Simulation summary

compound, space group, case, method, remark, result
ZnRuCoTi, P4mm, -, r2SCAN, "metallic, and in good metals electrons carry most of the heat", bulk-to-shear modulus ratio 1.98; P-wave velocity V_P 5.92 km s⁻¹; transverse speed of sound 3.25 km s⁻¹; average acoustic velocity 3.62 km s⁻¹; Debye temperature 456 K; minimum phonon thermal conductivity 1.2 W/m·K
Ca3SiN3F, C2/c, electrons, r2SCAN + spin-orbit coupling, -, "S (900 K, doping 1e+18 cm⁻³) -571 uV/K; S (900 K, doping 1e+19 cm⁻³) -375 uV/K; S (900 K, doping 1e+20 cm⁻³) -196 uV/K; S (900 K, doping 1e+21 cm⁻³) -94 uV/K"
SnSr₂F₈, Cm, -, HSE06, -, "calculated smallest direct band-gap energy E_g,dir 6.70 eV; calculated band-gap energy (incl. SOC) 6.70 eV; calculated spin-orbit-corrected direct band-gap energy 6.70 eV"
Sr3(BO3)P, P63/mmc, at 300 K, r2SCAN, -, third- to second-order force ratio F_3/F_2 in percent at classical thermal displacements 14; 4ph percentage of the scattering rate of heat-carrying modes 7; coherences' conductivity κ_C as a percentage of total lattice thermal conductivity 6
CuAg₂AsS₄, I4̄, -, r2SCAN, -, crystal density 4.77 g cm⁻³; energy above the lowest-energy combination of other phases 13 meV/atom; E_coh per atom 3.23 eV atom⁻¹
AlCsSe₂, C2/c, -, r2SCAN+rVV10, -, V/N 33.3 A^3/atom
ordered InTe₀.₅Se₀.₅, Cm, "sheet, 1 layer", rVV10, -, cleavage energy E_cl 0.43 J/m^2
Zn₂CuMo, P4/mmm, spin-orbit: if heavy, r2SCAN with the coupling to phonons, -, "Sommerfeld coefficient γ (r2SCAN, SOC-corrected where applicable) 4.12 mJ/(mol K²)"
monoclinic Ni₃Sn₄(001)/tetragonal CdZnTe₂(001) [zincblende (100)], -, -, r2SCAN+rVV10, this method failed a lab check: work of separation, ideal work of separation (W_sep) 0.82 J/m^2
hexagonal NbAu₂(112̄0)/tetragonal SrWO₄(001), -, -, r2SCAN+rVV10, -, smallest cross-interface atomic separation 1.84 Å; interfacial dipole 1.03 eV
GaNiTa, F4̄3m, -, r2SCAN, -, heat of formation -0.39 eV atom⁻¹
SnTlCsS₃, P1̄, -, r2SCAN+rVV10, -, principal component of the electric field gradient at the cesium site 4.81 ×10²¹ V/m²; EFG asymmetry parameter η at the Cs site 0.27; abs(C_Q) for Cs 0.399 MHz; highest-frequency Cs NQR line 0.085 MHz; principal component of the electric field gradient at the thallium site -8.80 ×10²¹ V/m²; EFG asymmetry parameter η at the Tl site 0.23
VTiB₂, Amm2, -, r2SCAN, -, shear elastic modulus 215 GPa; Young's modulus E 500 GPa; Poisson's ratio ν 0.16; crystal density 5.14 g cm⁻³; bulk modulus 247 GPa; Ranganathan–Ostoja-Starzewski anisotropy index 0.09
Au2SbTe2, P-3m1, -, r2SCAN+rVV10, -, V/N 25.4 A^3/atom
Nb₃LaSr₃O₁₂, R3, -, r2SCAN, -, electron Fröhlich parameter α_e 4.38; conduction-band polaron binding energy 292 meV; hole Fröhlich coupling constant 5.69; average energy of the polar longitudinal-optic modes 63 meV
BiZnO2F, P4mm, -, r2SCAN, -, bulk-to-shear modulus ratio 2.30; P-wave velocity V_P 3.86 km s⁻¹; transverse speed of sound 2.02 km s⁻¹; average acoustic velocity 2.26 km s⁻¹; Debye temperature 277 K; minimum phonon thermal conductivity 0.74 W/m·K
TiRhIrZn, F-43m, -, r2SCAN, -, colour parameter L* 75; a* 4; CIE 1976 b* coordinate -2; C* 5
RuNd₂NaO₆, P2₁/c, at 300 K, r2SCAN, -, lattice contribution to the thermal conductivity along a within one grain of size 100 nm 2.1 W/m·K; lattice thermal conductivity κ_L of an individual 100 nm crystallite along the b axis 2.4 W/m·K; phonon thermal conductivity in the c direction inside one 100 nm grain 2.0 W/m·K
NiBa₂P, R3m, -, r2SCAN+rVV10, -, electron population outside the atomic regions per formula unit 0.12
TiCr₂ deposited on β-Ga₂O₃(2̄01), -, -, r2SCAN, -, γ_int -2.20 J/m^2
ScZrPt4Ga2, P-6m2, -, r2SCAN, -, mean atoms-in-molecules (AIM) charge on Sc 1.73 e; mean atoms-in-molecules (AIM) charge on Zr 1.91 e; mean atoms-in-molecules (AIM) charge on Pt -1.22 e; mean atoms-in-molecules (AIM) charge on Ga 0.62 e
WSiO₄, Pmmm, Pmm2 order with 50% unlike pairs, MVS, -, density of states within about 0.4 eV of the Fermi energy 0.246 states/eV per atom
Hg₃BeTeS₃, R3m, -, HSE06, -, calculated E_g (direct) 1.276 eV
potassium hexachloromanganate(II), Im3̄m, -, r2SCAN+U+rVV10, -, effective mass of electrons 0.49 m0